DFT results

Al₃Au₂NiZr₃ (P-62m) | r2SCAN meta-GGA | elastic constant (C11): 222 GPa | elastic constant (C12): 96.3 GPa | elastic constant (C13): 119 GPa | elastic constant (C33): 199 GPa | elastic constant (C44): 104 GPa
Au₃LiNa₂ (P6₃/mmc) | r2SCAN meta-GGA | elastic constant (C11): 121 GPa | elastic constant (C12): 57.8 GPa | elastic constant (C13): 28.0 GPa | elastic constant (C33): 71.9 GPa | elastic constant (C44): 15.6 GPa
WCrCa₂O₆ (P-1) | r2SCAN+U | elastic constant (C11): 247 GPa | elastic constant (C12): 166 GPa | elastic constant (C13): 122 GPa | elastic constant (C22): 275 GPa | elastic constant (C23): 123 GPa | elastic constant (C33): 340 GPa
C₁₄H₁₀ (P2₁) | r2SCAN+rVV10 | elastic constant (C44): 5.2 GPa | elastic constant (C55): 4.8 GPa | elastic constant (C66): 6.0 GPa | elastic constant (C15): -0.3 GPa | elastic constant (C25): -0.5 GPa | elastic constant (C35): 3.0 GPa
AgPd2F11 (Ibam) | r2SCAN+rVV10 (remark: elastically unstable) | elastic constant (C44): -3.6 GPa | elastic constant (C55): 5.7 GPa | elastic constant (C66): 16.2 GPa
Pt₆CoFe₂ (Fmmm) | r2SCAN meta-GGA | elastic constant (C44): 96.4 GPa | elastic constant (C55): 151 GPa | elastic constant (C66): 103 GPa
Al₂PdCl₈ (P2₁/c) | r2SCAN+rVV10 | elastic constant (C44): 5.1 GPa | elastic constant (C55): 7.3 GPa | elastic constant (C66): 9.7 GPa | elastic constant (C15): 0.4 GPa | elastic constant (C25): 1.6 GPa | elastic constant (C35): 2.3 GPa
LaCr4C4 (I4/m) | r2SCAN meta-GGA | elastic constant (C11): 256 GPa | elastic constant (C12): 110 GPa | elastic constant (C13): 145 GPa | elastic constant (C33): 290 GPa | elastic constant (C44): 124 GPa | elastic constant (C66): 103 GPa